Ag3BeF5 (I4/mcm) was studied in DFT-r2SCAN, where its electron effective mass m_n* (density of states) equals 0.46 m_e, its electron effective density of states (Nc) at room temperature equals 7.9e+18 cm⁻³, its energy separation between the two lowest conduction bands equals 3.52 eV, its hole effective mass equals 2.9 m_e, its hole density-of-states effective mass equals 9.4 m_e and its effective valence band density of states (300 K) equals 7.2e+20 cm⁻³.
Within r2SCAN+rVV10, Rb4Ce3YS8 (R-3m) is found to have an electron effective mass m_n* (density of states) of 0.83 m_e, an electron effective density of states (Nc) at room temperature of 1.9e+19 cm⁻³, an energy separation to the next conduction band of the same spin of 0.00 eV, a separation between the spin-up and spin-down conduction band minima of 0.04 eV, a hole density-of-states effective mass of 18 m_e and an effective valence band density of states (300 K) of 1.9e+21 cm⁻³.
RbH2PO3 (P2_1/c) was studied in DFT-r2SCAN, where its electron effective mass m_n* (density of states) equals 4.6 m_e, its electron effective density of states (Nc) at room temperature equals 2.5e+20 cm⁻³, its energy separation between the two lowest conduction bands equals 0.00 eV, its hole effective mass equals 20 m_e, its hole density-of-states effective mass equals 17 m_e and its effective valence band density of states (300 K) equals 1.8e+21 cm⁻³.
KMgRuCl6 (P312) was studied in r2SCAN+rVV10, where its electron effective mass m_n* (density of states) equals 12 m_e, its electron effective density of states (Nc) at room temperature equals 9.9e+20 cm⁻³, its energy separation to the next conduction band of the same spin equals 0.00 eV, its hole effective mass equals 33 m_e, its hole density-of-states effective mass equals 16 m_e and its effective valence band density of states (300 K) equals 1.6e+21 cm⁻³.
Within r2SCAN+rVV10, KCu2InCl6 (R-3) is found to have an electron effective mass m_n* (density of states) of 0.57 m_e, an electron effective density of states (Nc) at room temperature of 1.1e+19 cm⁻³, an energy separation between the two lowest conduction bands of 2.27 eV, a hole effective mass of 7.5 m_e, a hole density-of-states effective mass of 15 m_e and an effective valence band density of states (300 K) of 1.5e+21 cm⁻³.
Within DFT-r2SCAN, Cd2GeSiP4 (I-4) is found to have an electron effective mass m_n* (density of states) of 0.58 m_e, an electron effective density of states (Nc) at room temperature of 1.1e+19 cm⁻³, an energy separation between the two lowest conduction bands of 0.10 eV, a hole effective mass of 0.45 m_e, a hole density-of-states effective mass of 0.46 m_e and an effective valence band density of states (300 K) of 7.8e+18 cm⁻³.
Within DFT-r2SCAN, Y2HfO5 (P2_1/c) is found to have an electron effective mass m_n* (density of states) of 3.8 m_e, an electron effective density of states (Nc) at room temperature of 1.8e+20 cm⁻³, an energy separation between the two lowest conduction bands of 0.00 eV, a hole effective mass of 4.4 m_e, a hole density-of-states effective mass of 5.9 m_e and an effective valence band density of states (300 K) of 3.6e+20 cm⁻³.
Within DFT-r2SCAN, CsHgAlF6 (Imma) is found to have an electron effective mass m_n* (density of states) of 0.79 m_e, an electron effective density of states (Nc) at room temperature of 1.8e+19 cm⁻³, an energy separation between the two lowest conduction bands of 1.91 eV, a hole effective mass of 3.7 m_e, a hole density-of-states effective mass of 8.4 m_e and an effective valence band density of states (300 K) of 6.1e+20 cm⁻³.
Within r2SCAN+U, SrCoF5 (C2/c) is found to have an electron effective mass m_n* (density of states) of 30 m_e, an electron effective density of states (Nc) at room temperature of 4.1e+21 cm⁻³, an energy separation to the next conduction band of the same spin of 0.08 eV, a hole effective mass of 6.4 m_e, a hole density-of-states effective mass of 16 m_e and an effective valence band density of states (300 K) of 1.5e+21 cm⁻³.
Li3HoEr2Te6 (C2/m) was studied in r2SCAN+rVV10, where its electron effective mass m_n* (density of states) equals 1.1 m_e, its electron effective density of states (Nc) at room temperature equals 2.8e+19 cm⁻³, its energy separation between the two lowest conduction bands equals 0.40 eV, its hole effective mass equals 0.58 m_e, its hole density-of-states effective mass equals 2.0 m_e and its effective valence band density of states (300 K) equals 7e+19 cm⁻³.
C24H28N2O6 (P-1) was studied in r2SCAN+rVV10, where its electron effective mass m_n* (density of states) equals 10 m_e, its electron effective density of states (Nc) at room temperature equals 8e+20 cm⁻³, its energy separation between the two lowest conduction bands equals 0.12 eV, its hole effective mass equals 24 m_e, its hole density-of-states effective mass equals 9.6 m_e and its effective valence band density of states (300 K) equals 7.5e+20 cm⁻³.
wurtzite-stannite Cu2CdSiSe4 was studied in DFT-r2SCAN, where its electron effective mass m_n* (density of states) equals 0.12 m_e, its electron effective density of states (Nc) at room temperature equals 1.1e+18 cm⁻³, its energy separation between the two lowest conduction bands equals 0.70 eV, its hole effective mass equals 0.83 m_e, its hole density-of-states effective mass equals 1.1 m_e and its effective valence band density of states (300 K) equals 2.7e+19 cm⁻³.
CuPO3 (R-3) was studied in DFT-r2SCAN, where its electron effective mass m_n* (density of states) equals 0.95 m_e, its electron effective density of states (Nc) at room temperature equals 2.3e+19 cm⁻³, its energy separation between the two lowest conduction bands equals 0.67 eV, its hole effective mass equals 29 m_e, its hole density-of-states effective mass equals 25 m_e and its effective valence band density of states (300 K) equals 3.2e+21 cm⁻³.
Within r2SCAN+rVV10, Tl3Np3GeS8 (R-3m) is found to have an electron effective mass m_n* (density of states) of 5.8 m_e, an electron effective density of states (Nc) at room temperature of 3.5e+20 cm⁻³, an energy separation to the next conduction band of the same spin of 0.00 eV, a separation between the spin-up and spin-down conduction band minima of 0.87 eV, a hole effective mass of 5.5 m_e and a hole density-of-states effective mass of 3.2 m_e.
Within r2SCAN+rVV10, Rb4Au2BiSb (Amm2) is found to have an electron effective mass m_n* (density of states) of 0.48 m_e, an electron effective density of states (Nc) at room temperature of 8.4e+18 cm⁻³, an energy separation between the two lowest conduction bands of 0.12 eV, a hole effective mass of 2.1 m_e, a hole density-of-states effective mass of 3.0 m_e and an effective valence band density of states (300 K) of 1.3e+20 cm⁻³.
Within DFT-r2SCAN, NaLi3ZnTeO6 (C2) is found to have an electron effective mass m_n* (density of states) of 0.51 m_e, an electron effective density of states (Nc) at room temperature of 9.2e+18 cm⁻³, an energy separation between the two lowest conduction bands of 3.50 eV, a hole effective mass of 6.0 m_e, a hole density-of-states effective mass of 12 m_e and an effective valence band density of states (300 K) of 1e+21 cm⁻³.
NaCd2GaTe4 (I-42m) was studied in r2SCAN+rVV10, where its electron effective mass m_n* (density of states) equals 0.14 m_e, its electron effective density of states (Nc) at room temperature equals 1.3e+18 cm⁻³, its energy separation between the two lowest conduction bands equals 1.22 eV, its hole effective mass equals 0.53 m_e, its hole density-of-states effective mass equals 0.53 m_e and its effective valence band density of states (300 K) equals 9.6e+18 cm⁻³.
Ra3Sb2S8 (P-3m1) was studied in r2SCAN+rVV10, where its electron effective mass m_n* (density of states) equals 0.52 m_e, its electron effective density of states (Nc) at room temperature equals 9.4e+18 cm⁻³, its energy separation between the two lowest conduction bands equals 0.47 eV, its hole effective mass equals 1.1 m_e, its hole density-of-states effective mass equals 2.0 m_e and its effective valence band density of states (300 K) equals 7.2e+19 cm⁻³.
CeTeO5 (C2/c) was studied in DFT-r2SCAN, where its electron effective mass m_n* (density of states) equals 18 m_e, its electron effective density of states (Nc) at room temperature equals 1.9e+21 cm⁻³, its energy separation between the two lowest conduction bands equals 0.00 eV, its hole effective mass equals 2.1 m_e, its hole density-of-states effective mass equals 2.2 m_e and its effective valence band density of states (300 K) equals 8.3e+19 cm⁻³.